First-principles data

Calculations on L12 Pd3Lu with optB88-vdW yield a unit cell volume of 67.80 Å³ and a number of atoms in the cell of 4.
Calculations on Hf2GeO2 (P-1) with r²SCAN yield a unit cell volume of 638.4 Å³ and a number of formula units Z of 8.
With MACE-MPA-0 (machine-learned potential), we obtain for GdNaSSe (R3m, no. 160) a unit cell volume (hexagonal axes) of 300.9 Å³ and a number of formula units Z of 3.
With LDA, we obtain for AlB3As4 (Imm2) a unit cell volume (16 atoms) of 303.4 Å³.
With r²SCAN, we obtain for GaPt4Fe3 (Pmmm, no. 47) a unit cell volume (Z = 1) of 113.0 Å³.
With r²SCAN+rVV10, we obtain for H2SI2 (P21/c) a unit cell volume of 523.4 Å³ and a number of formula units Z of 4.
With AM05, we obtain for NbSTe (F-43m, no. 216) a unit cell volume (Z = 16) of 1164 Å³.
Calculations on SnCs4F6 (C2, no. 5) with r²SCAN+rVV10 yield a unit cell volume (Z = 2) of 601.7 Å³.
Calculations on TaScMg2O6 (R3, no. 146) with r²SCAN+rVV10 yield a unit cell volume (hexagonal axes) of 326.7 Å³, a number of formula units Z of 3 and a volume per atom of 10.89 Å³.
With r²SCAN, we obtain for In2Cu2Au7 (Immm, no. 71) a unit cell volume of 393.8 Å³ and a number of formula units Z of 2.
With GGA-PBEsol, we obtain for Ga2NP (P-4m2, no. 115) a unit cell volume (Z = 2) of 122.2 Å³.
Calculations on NiTa2As (P21/m, no. 11) with r²SCAN yield a unit cell volume of 121.3 Å³ and a number of formula units Z of 2.